Hf4BN3 [Pm-3m] was studied in HSE06 hybrid DFT, where its computed energy gap equals 0.00 eV.
C on Si's site next to S on C's site in 4H-SiC [P63mc] was studied in r2SCAN meta-GGA (remark: C_Si–S_C can rearrange into a lower defect), where its binding energy ((C(Si)–S(C))^• formed from C(Si)^× + S(C)^•, positive means attraction) equals 1.89 eV and its binding energy ((C(Si)–S(C))^× formed from C(Si)^× + S(C)^×, positive means attraction) equals 2.27 eV.
Within MACE-MPA-0+D3(BJ) (machine-learned potential), MgCdZn2S4 [#121] is found to have a ΔHf of -0.97 eV atom⁻¹.
Within r2SCAN+rVV10, CuAgAsP3 [#2] is found to have a mean atomic volume of 17.9 Å^3/atom.